Calculated properties

* Li4NpO5 (I4/m): HSE06 calculated lowest direct bandgap 4.14 eV